DFT results

[hybrid DFT (HSE06)] Ca2YN2 [C2/m]: conventional cell volume = 199.5 Å³, number of formula units Z = 2
[DFT (PBEsol)] Hf₄N₂AsTe [P6̄m2]: conventional cell volume (8 atoms) = 125.8 Å³, volume per atom = 15.73 Å³
[DFT (r2SCAN)] VNiC [P6̄2m]: conventional cell volume (9 atoms) = 80.82 Å³
[r²SCAN+rVV10] CsNpSe₂F [P2₁/m]: conventional cell volume (10 atoms) = 316.5 Å³